Calculated properties

formula  space group  method  result
Ge$_3$Si$_5$  Amm2, orthorhombic  GFN1-xTB (tight binding)  unit cell volume (16 atoms) 365.3 Å³; volume per atom 22.83 Å³
chalcopyrite ZnSnAs$_2$  -  DFT (LDA)  unit cell volume (Z = 4) 392.9 Å³
Fe$_3$Co$_4$Ge$_2$  P$\bar{3}$m1, trigonal  PET-OMat-S (machine-learned potential)  unit cell volume 105.3 Å³; number of formula units Z 1
CeGa$_2$  Fd$\bar{3}$m, cubic  DFT (PBE)  unit cell volume (24 atoms) 495.6 Å³; volume per atom 20.65 Å³